Calculated properties

[r2SCAN meta-GGA] tungsten dichloride (WCl2) [No. 64]: unit cell volume (72 atoms) = 1933 Å³
[r2SCAN meta-GGA] ScPdNS [No. 123]: unit cell volume (Z = 1) = 56.78 Å³